{"formula": "Pd12Bi3Sb", "sg": "P4/mmm", "xc": "r2SCAN", "density of states at the Fermi level [per eV per atom]": 0.92}
{"formula": "Y₆CoIn₂", "sg": "Fm3̄m", "xc": "r2SCAN", "density of states at the Fermi level [per eV per atom]": 0.77}